Calculated properties

Compound & Symmetry & Case & Method & Result & experiment \\
\hline
wurtzite ZnSe & P63mc & - & PET-OMat-S (machine-learned potential) & mean lattice thermal conductivity at 300 K 13.64 W/(m K); lattice thermal conductivity across the c axis at 300 K 13.43 W/(m K); lattice thermal conductivity along the c axis at 300 K 14.06 W/(m K); mean lattice thermal conductivity at 300 K with a single isotope of each element 14.31 W/(m K) & ZnSe (F-43m): thermal conductivity = 18 W/(m K) (polycrystal, CVD), thermal conductivity = 18 W/(m K) (300 K, CVD material); ZnSe (cubic, F-43m): thermal conductivity = 18 W/(m K) (single crystal) \\
Mo2B2TeSe5 & P3m1 & - & DD-r2SCANH with spin-orbit coupling & calculated band gap 0.84 eV & - \\
Co3Si & P6_3/mmc & - & DFT-PBEsol & volume 10.1 Å³ per atom & - \\
cubic BAs & F-43m & -1.5% biaxial strain in the (001) plane & PBE0@PBE & calculated band gap 2.26 eV & unstrained BAs (zincblende, F-43m): band gap = 1.82 eV \\